Computed values

r²SCAN+rVV10 run on trigonal Cs1 Na1 Sn1 [P-3m1, no. 164] finished: net spin moment = 0.00 Bohr magnetons per atom
r2SCAN meta-GGA run on orthorhombic Ba1 Cu2 Ge2 O7 [Pnma, no. 62] finished: net spin moment = 0.00 Bohr magnetons per atom